Computed values

r²SCAN+rVV10 predicts that Li2Fr2P2S6 [C2/m, No. 12] has an electric field gradient (EFG) V_zz at phosphorus nuclei of 0.95 ×10²¹ V/m² and a (V_xx − V_yy)/V_zz at the P site of 0.27.

r2SCAN predicts that Zn6IrMg2 [P4_2/mnm, No. 136] has an electric field gradient (EFG) V_zz at magnesium nuclei of 0.81 ×10²¹ V/m², a (V_xx − V_yy)/V_zz at the Mg site of 0.81, a modulus of the magnesium nuclear quadrupole coupling e²Qq/h of 3.90 MHz and a highest-frequency Mg NQR line of 1.07 MHz.

r2SCAN gives GaTiCo2 [P4/mmm, No. 123] an electric field gradient (EFG) V_zz at cobalt nuclei of -3.64 ×10²¹ V/m², a (V_xx − V_yy)/V_zz at the Co site of 0.18, a modulus of the cobalt nuclear quadrupole coupling e²Qq/h of 37.0 MHz, a highest-frequency Co NQR line of 7.90 MHz, an electric field gradient (EFG) V_zz at titanium nuclei of -0.80 ×10²¹ V/m² and a (V_xx − V_yy)/V_zz at the Ti site of 0.00.

r²SCAN+rVV10 gives TaMn2Te3 [P2_1/m, No. 11] an electric field gradient (EFG) V_zz at tantalum nuclei of -14.9 ×10²¹ V/m², a (V_xx − V_yy)/V_zz at the Ta site of 0.02, a modulus of the tantalum nuclear quadrupole coupling e²Qq/h of 1140 MHz and a highest-frequency Ta NQR line of 244 MHz.

r2SCAN predicts that CaGeP2 [I-42d, No. 122] has an electric field gradient (EFG) V_zz at calcium nuclei of 3.90 ×10²¹ V/m², a (V_xx − V_yy)/V_zz at the Ca site of 0.00, a modulus of the calcium nuclear quadrupole coupling e²Qq/h of 3.85 MHz, a highest-frequency Ca NQR line of 0.825 MHz, an electric field gradient (EFG) V_zz at germanium nuclei of 5.65 ×10²¹ V/m² and a (V_xx − V_yy)/V_zz at the Ge site of 0.00.

r2SCAN predicts that LaMgAu4Sn2 [R-3m] has an electric field gradient (EFG) V_zz at lanthanum nuclei of 2.52 ×10²¹ V/m², a (V_xx − V_yy)/V_zz at the La site of 0.00, a modulus of the lanthanum nuclear quadrupole coupling e²Qq/h of 12.6 MHz, a highest-frequency La NQR line of 2.69 MHz, an electric field gradient (EFG) V_zz at magnesium nuclei of 0.80 ×10²¹ V/m² and a (V_xx − V_yy)/V_zz at the Mg site of 0.00.

r2SCAN gives AmAlTeO6 [P-31c, No. 163] an electric field gradient (EFG) V_zz at oxygen nuclei of 10.1 ×10²¹ V/m², a (V_xx − V_yy)/V_zz at the O site of 0.45, a modulus of the oxygen nuclear quadrupole coupling e²Qq/h of 6.24 MHz and a highest-frequency O NQR line of 1.80 MHz.

r²SCAN+rVV10 predicts that Ca2SrBr6 [C2/m, No. 12] has an electric field gradient (EFG) V_zz at strontium nuclei of 3.07 ×10²¹ V/m², a (V_xx − V_yy)/V_zz at the Sr site of 0.48, a modulus of the strontium nuclear quadrupole coupling e²Qq/h of 22.6 MHz, a highest-frequency Sr NQR line of 3.70 MHz, an electric field gradient (EFG) V_zz at calcium nuclei of 0.99 ×10²¹ V/m² and a (V_xx − V_yy)/V_zz at the Ca site of 0.02.

r2SCAN predicts that BaPtZn2 [R-3m] has an electric field gradient (EFG) V_zz at barium nuclei of -12.6 ×10²¹ V/m², a (V_xx − V_yy)/V_zz at the Ba site of 0.00, a modulus of the barium nuclear quadrupole coupling e²Qq/h of 72.0 MHz, a highest-frequency Ba NQR line of 36.0 MHz, an electric field gradient (EFG) V_zz at zinc nuclei of 10.1 ×10²¹ V/m² and a (V_xx − V_yy)/V_zz at the Zn site of 0.00.

r²SCAN+rVV10 gives CH7NO [Pbca, No. 61] an electric field gradient (EFG) V_zz at carbon nuclei of 3.62 ×10²¹ V/m², a (V_xx − V_yy)/V_zz at the C site of 0.01, an electric field gradient (EFG) V_zz at oxygen nuclei of 15.7 ×10²¹ V/m², a (V_xx − V_yy)/V_zz at the O site of 0.88, a modulus of the oxygen nuclear quadrupole coupling e²Qq/h of 9.69 MHz and a highest-frequency O NQR line of 2.62 MHz.

r2SCAN predicts that ZnCa4 [P-42_1c, No. 114] has an electric field gradient (EFG) V_zz at calcium nuclei of -2.09 ×10²¹ V/m², a (V_xx − V_yy)/V_zz at the Ca site of 0.15, a modulus of the calcium nuclear quadrupole coupling e²Qq/h of 2.07 MHz, a highest-frequency Ca NQR line of 0.442 MHz, an electric field gradient (EFG) V_zz at zinc nuclei of -0.79 ×10²¹ V/m² and a (V_xx − V_yy)/V_zz at the Zn site of 0.00.

r2SCAN predicts that CdCm6Si2S14 [P3] has an electric field gradient (EFG) V_zz at cadmium nuclei of 0.79 ×10²¹ V/m² and a (V_xx − V_yy)/V_zz at the Cd site of 0.00.

r2SCAN gives Zn2Ni2La [I4/mmm, No. 139] an electric field gradient (EFG) V_zz at lanthanum nuclei of 4.70 ×10²¹ V/m², a (V_xx − V_yy)/V_zz at the La site of 0.00, a modulus of the lanthanum nuclear quadrupole coupling e²Qq/h of 23.4 MHz, a highest-frequency La NQR line of 5.01 MHz, an electric field gradient (EFG) V_zz at nickel nuclei of -2.84 ×10²¹ V/m² and a (V_xx − V_yy)/V_zz at the Ni site of 0.00.

r2SCAN gives CoTa4C2 [Cmcm, No. 63] an electric field gradient (EFG) V_zz at cobalt nuclei of 4.19 ×10²¹ V/m², a (V_xx − V_yy)/V_zz at the Co site of 0.74, a modulus of the cobalt nuclear quadrupole coupling e²Qq/h of 42.6 MHz, a highest-frequency Co NQR line of 8.59 MHz, an electric field gradient (EFG) V_zz at carbon nuclei of -0.47 ×10²¹ V/m² and a (V_xx − V_yy)/V_zz at the C site of 0.09.

r2SCAN gives Y2ZnGa2 [C2/m] an electric field gradient (EFG) V_zz at zinc nuclei of 3.63 ×10²¹ V/m², a (V_xx − V_yy)/V_zz at the Zn site of 0.46, a modulus of the zinc nuclear quadrupole coupling e²Qq/h of 10.7 MHz and a highest-frequency Zn NQR line of 3.10 MHz.

r2SCAN predicts that Zn3IrCa2 [R-3m, No. 166] has an electric field gradient (EFG) V_zz at calcium nuclei of 2.15 ×10²¹ V/m², a (V_xx − V_yy)/V_zz at the Ca site of 0.00, a modulus of the calcium nuclear quadrupole coupling e²Qq/h of 2.12 MHz, a highest-frequency Ca NQR line of 0.455 MHz, an electric field gradient (EFG) V_zz at zinc nuclei of -7.73 ×10²¹ V/m² and a (V_xx − V_yy)/V_zz at the Zn site of 0.06.

r²SCAN+rVV10 predicts that ScYSr2Se4 [P2/m, No. 10] has an electric field gradient (EFG) V_zz at yttrium nuclei of 0.50 ×10²¹ V/m², a (V_xx − V_yy)/V_zz at the Y site of 0.77, an electric field gradient (EFG) V_zz at scandium nuclei of -0.17 ×10²¹ V/m², a (V_xx − V_yy)/V_zz at the Sc site of 0.63, a modulus of the scandium nuclear quadrupole coupling e²Qq/h of 0.928 MHz and a highest-frequency Sc NQR line of 0.191 MHz.

r²SCAN+rVV10 predicts that LuO2H2Cl [Pnma, No. 62] has an electric field gradient (EFG) V_zz at lutetium nuclei of 16.0 ×10²¹ V/m², a (V_xx − V_yy)/V_zz at the Lu site of 0.04, a modulus of the lutetium nuclear quadrupole coupling e²Qq/h of 1347 MHz, a highest-frequency Lu NQR line of 289 MHz, an electric field gradient (EFG) V_zz at chlorine nuclei of -5.46 ×10²¹ V/m² and a (V_xx − V_yy)/V_zz at the Cl site of 0.52.

r2SCAN gives ZnNi6Sb [P-6m2, No. 187] an electric field gradient (EFG) V_zz at zinc nuclei of -0.44 ×10²¹ V/m², a (V_xx − V_yy)/V_zz at the Zn site of 0.41, a modulus of the zinc nuclear quadrupole coupling e²Qq/h of 1.29 MHz, a highest-frequency Zn NQR line of 0.376 MHz, an electric field gradient (EFG) V_zz at antimony nuclei of -2.42 ×10²¹ V/m² and a (V_xx − V_yy)/V_zz at the Sb site of 0.32.

r²SCAN+rVV10 gives ZnFr2Se2 [Ibam, No. 72] an electric field gradient (EFG) V_zz at selenium nuclei of -12.7 ×10²¹ V/m² and a (V_xx − V_yy)/V_zz at the Se site of 0.32.

r2SCAN predicts that Y8Ge3PS4 [R-3m, No. 166] has an electric field gradient (EFG) V_zz at germanium nuclei of 0.61 ×10²¹ V/m², a (V_xx − V_yy)/V_zz at the Ge site of 0.32, a modulus of the germanium nuclear quadrupole coupling e²Qq/h of 2.89 MHz, a highest-frequency Ge NQR line of 0.477 MHz, an electric field gradient (EFG) V_zz at phosphorus nuclei of 1.04 ×10²¹ V/m² and a (V_xx − V_yy)/V_zz at the P site of 0.00.

r²SCAN+rVV10 gives Au2K6I3Cl [C2/m, No. 12] an electric field gradient (EFG) V_zz at chlorine nuclei of -0.64 ×10²¹ V/m², a (V_xx − V_yy)/V_zz at the Cl site of 0.05, a modulus of the chlorine nuclear quadrupole coupling e²Qq/h of 1.26 MHz and a highest-frequency Cl NQR line of 0.633 MHz.

r2SCAN gives TaPaLi2O6 [P2_1/c, No. 14] an electric field gradient (EFG) V_zz at lithium nuclei of 0.21 ×10²¹ V/m², a (V_xx − V_yy)/V_zz at the Li site of 0.65, a modulus of the lithium nuclear quadrupole coupling e²Qq/h of 0.200 MHz, a highest-frequency Li NQR line of 0.107 MHz, an electric field gradient (EFG) V_zz at protactinium nuclei of -7.66 ×10²¹ V/m² and a (V_xx − V_yy)/V_zz at the Pa site of 0.71.

r2SCAN predicts that ScY3Ca3S8 [R-3m, No. 166] has an electric field gradient (EFG) V_zz at scandium nuclei of -0.24 ×10²¹ V/m², a (V_xx − V_yy)/V_zz at the Sc site of 0.00, a modulus of the scandium nuclear quadrupole coupling e²Qq/h of 1.29 MHz and a highest-frequency Sc NQR line of 0.276 MHz.

r²SCAN+rVV10 gives Ba3Au3As2 [Cmcm] an electric field gradient (EFG) V_zz at arsenic nuclei of -15.1 ×10²¹ V/m², a (V_xx − V_yy)/V_zz at the As site of 0.32, a modulus of the arsenic nuclear quadrupole coupling e²Qq/h of 114 MHz and a highest-frequency As NQR line of 57.8 MHz.

r2SCAN gives FeMnSi [Pnma, No. 62] an electric field gradient (EFG) V_zz at silicon nuclei of -2.23 ×10²¹ V/m² and a (V_xx − V_yy)/V_zz at the Si site of 0.57.

r2SCAN predicts that Ti4Nb2Al3C3 [C2/c] has an electric field gradient (EFG) V_zz at niobium nuclei of 5.18 ×10²¹ V/m², a (V_xx − V_yy)/V_zz at the Nb site of 0.13, a modulus of the niobium nuclear quadrupole coupling e²Qq/h of 40.1 MHz and a highest-frequency Nb NQR line of 6.67 MHz.

r2SCAN gives Ta6Ca4O19 [I23, No. 197] an electric field gradient (EFG) V_zz at calcium nuclei of -2.70 ×10²¹ V/m², a (V_xx − V_yy)/V_zz at the Ca site of 0.00, a modulus of the calcium nuclear quadrupole coupling e²Qq/h of 2.66 MHz, a highest-frequency Ca NQR line of 0.570 MHz, an electric field gradient (EFG) V_zz at tantalum nuclei of -20.5 ×10²¹ V/m² and a (V_xx − V_yy)/V_zz at the Ta site of 0.90.

r2SCAN gives CaCuSi [P63/mmc] an electric field gradient (EFG) V_zz at calcium nuclei of -1.12 ×10²¹ V/m², a (V_xx − V_yy)/V_zz at the Ca site of 0.00, a modulus of the calcium nuclear quadrupole coupling e²Qq/h of 1.11 MHz, a highest-frequency Ca NQR line of 0.237 MHz, an electric field gradient (EFG) V_zz at copper nuclei of 3.14 ×10²¹ V/m² and a (V_xx − V_yy)/V_zz at the Cu site of 0.00.

r2SCAN predicts that PdSiSe [Pca21] has an electric field gradient (EFG) V_zz at silicon nuclei of 2.62 ×10²¹ V/m², a (V_xx − V_yy)/V_zz at the Si site of 0.21, an electric field gradient (EFG) V_zz at selenium nuclei of 5.69 ×10²¹ V/m² and a (V_xx − V_yy)/V_zz at the Se site of 0.22.

r2SCAN predicts that Ba2InGa3Ge4 [P-4m2] has an electric field gradient (EFG) V_zz at barium nuclei of 0.56 ×10²¹ V/m², a (V_xx − V_yy)/V_zz at the Ba site of 0.80, a modulus of the barium nuclear quadrupole coupling e²Qq/h of 3.20 MHz, a highest-frequency Ba NQR line of 1.76 MHz, an electric field gradient (EFG) V_zz at indium nuclei of -5.38 ×10²¹ V/m² and a (V_xx − V_yy)/V_zz at the In site of 0.00.

r2SCAN predicts that Pd4TiHf [C2/m, No. 12] has an electric field gradient (EFG) V_zz at hafnium nuclei of -8.94 ×10²¹ V/m², a (V_xx − V_yy)/V_zz at the Hf site of 0.09, a modulus of the hafnium nuclear quadrupole coupling e²Qq/h of 729 MHz, a highest-frequency Hf NQR line of 156 MHz, an electric field gradient (EFG) V_zz at titanium nuclei of -1.42 ×10²¹ V/m² and a (V_xx − V_yy)/V_zz at the Ti site of 0.44.